Simulation summary

Co1 Pd1 Ti2 [P4/mmm, tetragonal] / r²SCAN / permittivity at 633 nm (ε1): 3.2 / permittivity at 633 nm (ε2): 11
Al5 Ca1 Ir1 [P4/mmm, tetragonal] / r²SCAN / permittivity at 633 nm (ε1): -1.8 / permittivity at 633 nm (ε2): 31
As2 Co1 U1 [P4/nmm, tetragonal] / r²SCAN / permittivity at 633 nm (ε1): 2.0 / permittivity at 633 nm (ε2): 20
Sr6Ge2ON [Fm-3m] / r2SCAN+rVV10 / permittivity at 633 nm (ε1): 8.3 / permittivity at 633 nm (ε2): 1.4
Al3 Cu2 La1 [Cmcm, orthorhombic] / r²SCAN / permittivity at 633 nm (ε1): -2.0 / permittivity at 633 nm (ε2): 25
TmSb [Fm-3m] / r2SCAN+rVV10 / permittivity at 633 nm (ε1): 8.6 / permittivity at 633 nm (ε2): 12
Sr3Tl5 [Cmcm] / r²SCAN / permittivity at 633 nm (ε1): -12 / permittivity at 633 nm (ε2): 14
As2 Cu2 La1 O4 Te2 [C2/m, monoclinic] / r²SCAN / permittivity at 633 nm (ε1): 13 / permittivity at 633 nm (ε2): 12
Al3 Au1 Sn2 Y3 [P6̄2m, hexagonal] / r²SCAN / permittivity at 633 nm (ε1): 4.8 / permittivity at 633 nm (ε2): 22
As2 Ba1 Ni4 [R3̄m, rhombohedral] / r²SCAN / permittivity at 633 nm (ε1): -4.0 / permittivity at 633 nm (ε2): 12
In1 Pa1 Pt6 [P4/mmm, tetragonal] / r²SCAN / permittivity at 633 nm (ε1): 13 / permittivity at 633 nm (ε2): 32
Ag2 Br5 Se1 [Cmcm, orthorhombic] / r2SCAN+rVV10 / permittivity at 633 nm (ε1): 7.9 / permittivity at 633 nm (ε2): 2.9